SrNiO3 (C2/m) by r²SCAN+U+rVV10 → volume of the conventional unit cell 682.2 Å³, number of formula units Z 12, volume per atom 11.37 Å³
Al2CO (R-3m) by DFT-HSE06 → conventional cell volume (hexagonal axes) 138.4 Å³, number of atoms in the cell 12
BaGeIn (P3m1) by DFT-r2SCAN → unit cell volume 95.22 Å³, number of formula units Z 1, volume per atom 31.74 Å³
CdK2S4Sn (I-42m) by DFT-r2SCAN → volume of the unit cell (Z = 2) 411.7 Å³, volume per atom 25.73 Å³
Rb6TeSF2 (Fm-3m) by DFT-HSE06 → unit cell volume (40 atoms) 1298 Å³
Pt3Ta4Ti (Cmmm) by PET-MAD-S 1.6 (machine-learned potential) (remark: doubtful: it relaxed to a cell whose proportions differ from the given one's by over 8%) → conventional cell volume (Z = 2) 263.3 Å³, volume per atom 16.46 Å³
orthorhombic CuSe by DFT-PBE → conventional cell volume (24 atoms) 482.1 Å³
Sn7Si2C3 (Cm) by DFT-PBEsol → volume of the conventional unit cell (24 atoms) 526.9 Å³
Gd3Pb7 (Cmmm) by DFT-HSE06 → unit cell volume (Z = 2) 575.5 Å³, volume per atom 28.77 Å³
Cu3Hf (P63/mmc) by DFT-r2SCAN → volume of the conventional unit cell (Z = 4) 228.2 Å³
CsRbCa2H6 (Fm-3m) by HSEsol → cell volume V 736.8 Å³, number of formula units Z 4
BaO3 (Aea2) by DFT-HSE06 → volume of the conventional unit cell (Z = 4) 271.4 Å³
IrAg (P-6m2) by DFT-PBE → unit-cell volume (2 atoms) 31.84 Å³
ordered W0.375Mo0.625N (P-3m1) by PET-OMat-S (machine-learned potential) → unit-cell volume (16 atoms) 162.8 Å³
Nb8Al2C3N3 (P-3m1) by DFT-PBE → unit-cell volume 204.6 Å³, number of atoms in the cell 16
AlCo4Nb (F-43m) by DFT-r2SCAN → volume of the conventional unit cell 285.0 Å³, number of atoms in the cell 24
C4MoTi2Zr (Pmmm) by DFT-PBEsol → cell volume (Z = 1) 85.09 Å³
NiO8Pt3 (P-3m1) by vdW-DF-C09 → cell volume V 129.8 Å³, number of formula units Z 1
AlCuZr (P-62m) by r²SCAN+D3(BJ)-ATM → cell volume 146.9 Å³, number of formula units Z 3
Hf3N4 (Fd-3m) by MACE-MPA-0 (machine-learned potential) → unit cell volume 735.0 Å³, number of atoms in the cell 56
Al2Mg2O5 (Imma) by DFT-r2SCAN → volume of the conventional unit cell (144 atoms) 1348 Å³
Cr3NbTa3 (P-6m2) by PET-OMat-S (machine-learned potential) → volume of the conventional unit cell (7 atoms) 108.9 Å³
Ca3NbO8V (Cm) by DFT (LDA) → unit-cell volume (Z = 2) 342.6 Å³
AgS3SnY (C2/m) by DFT-r2SCAN → unit-cell volume 543.4 Å³, number of atoms in the cell 24